When K$_{2}$MgGeSe$_{4}$ (I$\bar{4}$2m) is calculated with r2SCAN+rVV10, the net moment per formula unit is 0.00 μB.
When Ba$_{4}$Fe$_{3}$GeO$_{12}$ (Im$\bar{3}$) is calculated with DFT (PBE), the net moment per formula unit is 12.0 μB.
We ran r2SCAN+rVV10 on RbBiSe$_{2}$ (R$\bar{3}$m) and found that its net moment per formula unit is 0.00 μB.
We ran r2SCAN+rVV10 on TlAgHgSe$_{3}$ (Cm) and found that its net moment per formula unit is 0.00 μB.